Calculated properties

Within r2SCAN, CaPb2WO6 (calcium lead tungsten oxide) in Pa-3 is found to have a magnetic moment per formula unit of 0.00 μB.
Ag3VO4 in I-42m was studied in r²SCAN+U, where its magnetic moment per formula unit equals 0.00 μB.
the V-Sn compound V3Sn in Pm-3n was studied in r2SCAN, where its magnetic moment per formula unit equals 0.00 μB.
CuMnO(PO4) in C2/c was studied in r²SCAN+U, where its magnetic moment per formula unit equals 3.00 μB.